First-principles data

crystal; symmetry; system; functional; remark; result
CrNi15Sn4; P4/mmm, No. 123; -; DFT (r2SCAN); -; Fermi-level DOS including spin-orbit effects 0.58 per eV per atom
Sn2GeTe3; P-3m1; -; r2SCAN+rVV10; -; average electron effective mass 0.13 mₑ
In0.1875Al0.8125As0.6875P0.3125/GaAs heterojunction, (001) orientation, at the in-plane lattice constant of GaAs; -; -; HSE06 + spin-orbit coupling; -; "conduction band offset (GaAs relative to In0.1875Al0.8125As0.6875P0.3125) -0.100 eV; valence band offset (In0.1875Al0.8125As0.6875P0.3125 relative to GaAs) -0.572 eV; computed band gap Eg of In0.1875Al0.8125As0.6875P0.3125 1.976 eV; computed band gap Eg of GaAs 1.304 eV"
Ni2CuAl; Pmmm, No. 47; -; AM05; -; mean atomic volume 11.2 Å³ per atom
Rh4Sb4SeS3; R3; -; DFT (PBEsol); -; mean atomic volume 18.4 Å³ per atom
amorphous ZrO2-TiO2-SrO-SiO2 (28 mol% TiO2, 23 mol% SrO and 20 mol% SiO2, balance ZrO2); -; -; r2SCAN+rVV10; "a learned potential made the glass; this method failed its lab check; its conductivities tend to be low"; "kAF (T = 300 K) 0.789 W/m·K; thermal diffusivity coefficient at 300 K 0.353 mm²/s"
TbCOB; Cm, No. 8; (010) facet; band alignment (HSE06, as a correction to r2SCAN); "from the mean of two faces 0.7 eV apart; a learned potential puts a cut that couldn't be used 0.31 J/m² lower; 4f levels left out"; "E_CBM − E_CBM(GaN) at the HSE06 level 2.47 eV; Ev(GaN) − Ev at the HSE06 level 0.56 eV; lower of the electron and hole barriers from GaN (HSE06, most stable facet) 0.56 eV"
Ru2ZrSi; Cmcm, No. 63; -; DFT (r2SCAN); -; "perceptual lightness L* 78; CIELAB red-green coordinate a* 1; b* value 1; chroma C* 1"